Simulation summary

When electrons in Sr2O(CN2) (R-3m, #166) is calculated with r2SCAN + spin-orbit coupling, the Seebeck coefficient at 900 K (doping 1e+18 per cm³) is -737 μV/K, the Seebeck coefficient at 900 K (doping 1e+19 per cm³) is -539 μV/K, the Seebeck coefficient at 900 K (doping 1e+20 per cm³) is -342 μV/K and the Seebeck coefficient at 900 K (doping 1e+21 per cm³) is -159 μV/K.
When AgScTiS4 (Imma, #74) is calculated with r2SCAN, the mean on site force constant (Ag) is 66 N/m, the mean on site force constant (Sc) is 126 N/m, the mean on site force constant (Ti) is 113 N/m and the mean on site force constant (S) is 126 N/m.